Calculated properties

Q: What does r²SCAN give for Zr₄MnZn₃ (P4/mmm, #123)?
A: The slope of ln(magnetic moment) vs. ln(volume) is 1.55 and the bulk modulus (K) is 99.8 GPa.

Q: What does r²SCAN give for Ta₂Nb₃Fe (Cmmm, #65)?
A: The slope of ln(magnetic moment) vs. ln(volume) is 3.45 and the bulk modulus (K) is 174 GPa.

Q: What does r²SCAN give for Ag2CuSiS4 (I-4)?
A: The slope of ln(magnetic moment) vs. ln(volume) is 2.47 and the bulk modulus (K) is 70.9 GPa.

Q: What does r²SCAN give for ZrTi₂Pd₄Sb₄ (Pm, #6)?
A: The slope of ln(magnetic moment) vs. ln(volume) is 4.72 and the bulk modulus (K) is 109 GPa.